{"formula": "B2 YAg", "xc": "DFT-LDA", "mean linear expansion coefficient α at 300 K [×10⁻⁶ K⁻¹]": 12.35, "mode-averaged Grüneisen parameter at T = 300 K": 1.639, "constant-pressure heat capacity at 300 K [J/(mol K)]": 50.76, "298.15 K entropy [J/(mol K)]": 93.74}